* La3Sb5O12 (I-43m, No. 217): r²SCAN vibrational free energy (50 K) 53 meV/atom, vibrational free energy (100 K) 50 meV/atom, vibrational free energy (200 K) 37 meV/atom, vibrational free energy (298 K) 15 meV/atom, vibrational free energy (600 K) -91 meV/atom, vibrational free energy (1000 K) -288 meV/atom
* Na4PbTi3(CN2)8 (R-3m, No. 166), double counting: fixed, bands: pbesol, kelvin: 600: PBEsol+DMFT at 600 K with a fixed double counting, paramagnetic paramagnet's gap by DMFT 0.0 eV, mass enhancement by DMFT 2.09, electronic heat capacity coefficient γ by DMFT, per formula unit 60.2 mJ/(mol K²), paramagnet's largest lasting local moment along one axis by DMFT 0.52 μB, largest instantaneous local moment along one axis by DMFT 1.41 μB